Computed values

## Sn4Ac8O3 (space group Pmm2, No. 25)
r²SCAN results
magnetic moment: 0.00 μB per formula unit

## VMo2PtTe8 (space group P2/m)
BEEF-vdW results
remark: another spin order may be lower
total magnetic moment: 1.65 μB per formula unit

## Rh2NiCaB (space group P4/mmm, No. 123)
r²SCAN results
magnetic moment: 0.71 μB/formula unit

## Zn3BeS4 (space group P-43m)
r²SCAN results
magnetic moment per formula unit: 0.00 μB

## HfZnSe3 (space group Cmc21, No. 36)
HSE06+D3 results
total spin moment per formula unit: 0.00 μB

## Rb2KBa2W2O12As (space group P-1, No. 2)
r2SCAN0 results
net moment: 0.00 μB per formula unit

## Ta4Fe2O13 (space group C2/c, No. 15)
r²SCAN results
magnetic moment: 0.00 μB/formula unit

## ZnIr2Ta (space group I4/mmm, No. 139)
r²SCAN results
magnetic moment: 0.00 μB per formula unit